First-principles data

orthorhombic Cu2O3Ti (space group #49) by r²SCAN → volume of the unit cell (Z = 4) 351.8 Å³, volume per atom 14.66 Å³